Simulation summary

BeFeNiSi (F-43m) by PET-OMat-S (machine-learned potential) => conventional cell volume 157.0 Å³, number of formula units Z 4, volume per atom 9.812 Å³